orthorhombic Rb2CuCl3 (Pnma, #62)
functional: r²SCAN+rVV10
specific isochoric heat capacity cv at T = 298 K: 0.425 J/g·K

SrZrxTi1−xO3 (x = 0.25)/AgSbO3 heterostructure on SrTiO3(001)
functional: a dielectric-dependent hybrid + spin-orbit coupling
remark: this method failed a lab check: barrier for electrons
conduction band discontinuity ΔEc (positive if higher in the second layer): -2.234 eV

orthorhombic Ba2MgAs2 (Cmc2_1, #36)
functional: r²SCAN + spin-orbit coupling
remark: The undoped crystal's own electrons and holes change the coefficient by 10 μV/K or more up to 10¹⁸ per cm³ at 900 K, and the second set's often at heavier doping and lower temperature too. Those values hang on the gap, and on giving electrons and holes the same relaxation time. r2SCAN usually makes a gap too narrow. HSE06 gives these bands a gap of 1.40 eV
Seebeck coefficient at zero doping and 600 K with 1/τ(E) ∝ DOS(E): -591 μV/K
Seebeck coefficient at zero doping and 900 K with 1/τ(E) ∝ DOS(E): -476 μV/K

orthorhombic NaHgAsO4 (Cmcm, #63), (010) slab
functional: r2SCAN
E_surf: 0.3 J/m^2